{"compound": "Bi2 Cd1 Sn1", "space_group": "I4̄2d", "method": "PET-MAD-S 1.6 (machine-learned potential)", "volume per atom [Å^3/atom]": 38.2}
{"compound": "Na3TeO3F3", "space_group": "R3", "method": "DFT (r2SCAN)", "F 2p electron count per atom (filled states)": 5.7, "band center ε_2p − E_VBM of occupied F states [eV]": -3.75}
{"compound": "monoclinic gallia", "system": "S_O-Al_Ga", "method": "hybrid DFT (HSE06)", "spin magnetic moment in the +2 charge state [μ_B]": 0, "spin magnetic moment in the 0 charge state [μ_B]": 0}
{"compound": "Au4 Ca3 Si2", "space_group": "C2/m", "method": "DFT (r2SCAN)", "CIELAB lightness": 82, "CIE a*": -1, "b*": 5, "colour coordinate C* (CIELAB)": 5}
{"compound": "Ge1 Te3", "space_group": "Pmm2", "method": "DFT (r2SCAN)", "calculated VBM–CBM gap [eV]": 0.00}
{"compound": "Pb6 S5 Se1", "space_group": "P3̄m1", "method": "DFT (r2SCAN)", "lowest zone-center optical phonon frequency (negative if imaginary) [cm⁻¹]": 23.91}
{"compound": "yttrium orthovanadate", "space_group": "I4₁/amd", "system": "uniaxially strained by +1.5% along [001]", "experiment": "unstrained YVO4 (I41/amd): optical gap = 4.0 eV (absorption edge, approximate)", "method": "hybrid DFT (HSE06)", "calculated minimum direct energy gap [eV]": 4.390}
{"compound": "Al1 Se1 Zr2", "space_group": "Cmcm", "method": "DFT (r2SCAN)", "calculated VBM–CBM gap [eV]": 0.00}
{"compound": "K1 Li1 O4 Y2", "space_group": "Cmcm", "method": "hybrid DFT (HSE06)", "calculated minimum direct band gap [eV]": 5.23, "calculated electronic band gap E_g with SOC included [eV]": 5.18}
{"compound": "titanium(III) oxychloride", "space_group": "Pmmn", "method": "r²SCAN+U+rVV10", "per-axis rms displacement of Ti atoms from equilibrium at 0 K [Å]": 0.042, "per-axis rms displacement of O atoms from equilibrium at 0 K [Å]": 0.055, "per-axis rms displacement of Cl atoms from equilibrium at 0 K [Å]": 0.059}
{"compound": "rhodium diselenide", "space_group": "Pnma", "method": "DFT (r2SCAN)", "formation energy per atom [eV per atom]": -0.52}
{"compound": "Al1 Ba2 Sn1", "space_group": "Cm", "method": "vdW-DF", "density of electronic states g(E) within roughly 0.4 eV on either side of the Fermi level [states/eV per atom]": 0.575}